First-principles data

When amorphous Zn53Al24In23 oxide is calculated with r2SCAN+rVV10 (remark: a learned potential made the glass; this method failed its lab check; its conductivities tend to be low), the Allen-Feldman thermal conductivity at 100 K is 0.426 W/m-K, the Allen-Feldman thermal conductivity at 150 K is 0.558 W/m-K, the Allen-Feldman thermal conductivity at 200 K is 0.648 W/m-K, the Allen-Feldman thermal conductivity at 250 K is 0.710 W/m-K, the Allen-Feldman thermal conductivity at 400 K is 0.806 W/m-K and the Allen-Feldman thermal conductivity at 500 K is 0.835 W/m-K. When amorphous hafnium silicon oxynitride (Hf₀.₆₂Si₀.₃₈O₁.₂₈₆N₀.₄₇₆) is calculated with r2SCAN+rVV10 (remark: a learned potential made the glass; this method failed its lab check; its conductivities tend to be low), the Allen-Feldman thermal conductivity at 600 K is 0.811 W/m-K. When amorphous Se₀.₃₆Ge₀.₃₅Te₀.₂₉ is calculated with r2SCAN+rVV10 (remark: a learned potential made the glass; this method failed its lab check; its conductivities tend to be low), the Allen-Feldman thermal conductivity at 100 K is 0.131 W/m-K, the Allen-Feldman thermal conductivity at 150 K is 0.138 W/m-K, the Allen-Feldman thermal conductivity at 200 K is 0.140 W/m-K, the Allen-Feldman thermal conductivity at 250 K is 0.142 W/m-K, the Allen-Feldman thermal conductivity at 400 K is 0.143 W/m-K and the Allen-Feldman thermal conductivity at 500 K is 0.144 W/m-K. We ran r2SCAN+rVV10 on amorphous germanium-arsenic-tellurium (10 at.% Ge, 40 at.% As and 50 at.% Te) (remark: a learned potential made the glass; this method failed its lab check; its conductivities tend to be low) and found that its Allen-Feldman thermal conductivity at 600 K is 0.133 W/m-K. We ran r2SCAN+rVV10 on amorphous Al93Si7 oxide (remark: a learned potential made the glass; this method failed its lab check; its conductivities tend to be low) and found that its Allen-Feldman thermal conductivity at 100 K is 0.559 W/m-K, its Allen-Feldman thermal conductivity at 150 K is 0.909 W/m-K, its Allen-Feldman thermal conductivity at 200 K is 1.19 W/m-K, its Allen-Feldman thermal conductivity at 250 K is 1.39 W/m-K, its Allen-Feldman thermal conductivity at 400 K is 1.74 W/m-K and its Allen-Feldman thermal conductivity at 500 K is 1.86 W/m-K. We ran r2SCAN+rVV10 on amorphous Sn42Ga29In15Zn14 oxide (remark: a learned potential made the glass; this method failed its lab check; its conductivities tend to be low) and found that its Allen-Feldman thermal conductivity at 100 K is 0.457 W/m-K, its Allen-Feldman thermal conductivity at 150 K is 0.609 W/m-K, its Allen-Feldman thermal conductivity at 200 K is 0.714 W/m-K, its Allen-Feldman thermal conductivity at 250 K is 0.787 W/m-K, its Allen-Feldman thermal conductivity at 400 K is 0.902 W/m-K and its Allen-Feldman thermal conductivity at 500 K is 0.936 W/m-K. We ran r2SCAN+rVV10 on amorphous Ge34Sb15Te51 (remark: a learned potential made the glass; this method failed its lab check; its conductivities tend to be low) and found that its Allen-Feldman thermal conductivity at 600 K is 0.165 W/m-K. We ran r2SCAN+rVV10 on amorphous Hf60Al40 oxynitride with 41% N (remark: a learned potential made the glass; this method failed its lab check; its conductivities tend to be low) and found that its Allen-Feldman thermal conductivity at 600 K is 0.955 W/m-K.